{"formula": "intermetallic Ti3Pt5", "sg": "P2/m", "xc": "SevenNet-0 (machine-learned potential)", "remark": "doubtful: it relaxed to a cell whose proportions differ from the given one's by over 8%", "enthalpy of formation [eV/atom]": -0.96}
{"formula": "intermetallic YZrIn4", "sg": "F-43m", "xc": "r2SCAN meta-GGA", "enthalpy of formation [eV/atom]": -0.32}
{"formula": "orthorhombic EuF3", "xc": "vdW-DF3-opt2", "enthalpy of formation [eV/atom]": -3.82, "experiment": "formation enthalpy -1584 kJ/mol, or -4.104 eV/atom"}
{"formula": "TiCrMn", "sg": "I4mm", "xc": "HSE06 hybrid DFT", "enthalpy of formation [eV/atom]": 0.79}
{"formula": "TeOBr4", "sg": "I4/m", "xc": "DFT-LDA", "remark": "doubtful: it includes the strain energy of another functional's geometry", "enthalpy of formation [eV/atom]": -0.58}
{"formula": "AuGaSTe", "sg": "R3m", "xc": "r²SCAN+rVV10", "remark": "doubtful: it includes the strain energy of another functional's geometry", "enthalpy of formation [eV/atom]": -0.16}
{"formula": "lead tin cadmium selenide (PbSnCdSe3)", "sg": "P21/m", "xc": "HSE06 hybrid DFT", "enthalpy of formation [eV/atom]": -0.51}
{"formula": "intermetallic Sr2Pt2Cd", "sg": "Immm", "xc": "DFT (PBEsol)", "enthalpy of formation [eV/atom]": -0.70}
{"formula": "Hg8S6SeTe", "sg": "R3m", "xc": "N12", "remark": "doubtful: it includes the strain energy of another functional's geometry", "enthalpy of formation [eV/atom]": -0.09}
{"formula": "intermetallic LaCu2In2", "sg": "P4/nmm", "xc": "r²SCAN+rVV10", "enthalpy of formation [eV/atom]": -0.37}
{"formula": "intermetallic Zr2PdNi3Al2", "sg": "P3m1", "xc": "HSE06 hybrid DFT", "remark": "doubtful: it includes the strain energy of another functional's geometry", "enthalpy of formation [eV/atom]": -0.74}
{"formula": "copper indium ruthenium oxide (Cu2InRuO6)", "sg": "P-1", "xc": "r2SCAN meta-GGA", "enthalpy of formation [eV/atom]": -1.07}
{"formula": "Cu3VSe3S", "sg": "R3m", "xc": "MACE-MPA-0+D3(BJ) (machine-learned potential)", "enthalpy of formation [eV/atom]": -0.46}
{"formula": "Mn5GeB2", "sg": "I4/mcm", "xc": "r2SCAN meta-GGA", "enthalpy of formation [eV/atom]": -0.26}
{"formula": "LiIrSn2O6", "sg": "R3", "xc": "DFT (PBEsol)", "enthalpy of formation [eV/atom]": -1.45}
{"formula": "scandium nickel boride (Sc3Ni7B2)", "sg": "R-3m", "xc": "r2SCAN meta-GGA", "enthalpy of formation [eV/atom]": -0.54}
{"formula": "intermetallic La15Y4Sc", "sg": "P4/mmm", "xc": "r2SCAN meta-GGA", "enthalpy of formation [eV/atom]": 0.01}
{"formula": "Pd(BF4)F", "sg": "P4/n", "xc": "r2SCAN meta-GGA", "enthalpy of formation [eV/atom]": -2.33}
{"formula": "Y2Si2O7", "sg": "Pnma", "xc": "r2SCAN meta-GGA", "enthalpy of formation [eV/atom]": -3.50}
{"formula": "rubidium actinium gold antimonide (RbAcAu2Sb2)", "sg": "P-3m1", "xc": "r²SCAN+rVV10", "enthalpy of formation [eV/atom]": -0.85}
{"formula": "Na2MnU2(C2O4)6·4H2O", "sg": "P-1", "xc": "r²SCAN+U", "enthalpy of formation [eV/atom]": -1.61}
{"formula": "radium yttrium iridium oxide (Ra2YIrO6)", "sg": "Fm-3m", "xc": "r2SCAN meta-GGA", "enthalpy of formation [eV/atom]": -2.56}
{"formula": "La2Rh2Si", "sg": "C2/c", "xc": "r2SCAN meta-GGA", "enthalpy of formation [eV/atom]": -0.91}
{"formula": "intermetallic CoAuIn", "sg": "Imma", "xc": "OFR2", "enthalpy of formation [eV/atom]": 0.04}
{"formula": "chromium cobalt arsenide (CrCoAs)", "sg": "Pnma", "xc": "r2SCAN meta-GGA", "enthalpy of formation [eV/atom]": -0.21}
{"formula": "sulvanite-type Cu3VTe4", "sg": "P-43m", "xc": "r²SCAN+rVV10", "enthalpy of formation [eV/atom]": -0.28}
{"formula": "Na2ZnF4", "sg": "Pbam", "xc": "r2SCAN meta-GGA", "enthalpy of formation [eV/atom]": -2.83}
{"formula": "TiHfW2N4", "sg": "Pmm2", "xc": "MACE-MPA-0 (machine-learned potential)", "enthalpy of formation [eV/atom]": -0.83}
{"formula": "WSO2", "sg": "Cmmm", "xc": "HSE06 hybrid DFT", "enthalpy of formation [eV/atom]": -1.08}
{"formula": "SrB2O3F2", "sg": "P31m", "xc": "DFT (PBEsol)", "enthalpy of formation [eV/atom]": -3.04}
{"formula": "KRbZrClI3Br2", "sg": "P1", "xc": "r²SCAN+rVV10", "remark": "doubtful: it includes the strain energy of another functional's geometry", "enthalpy of formation [eV/atom]": -1.88}
{"formula": "Pu2C3-type La2C3", "xc": "r2SCAN meta-GGA", "enthalpy of formation [eV/atom]": -0.30}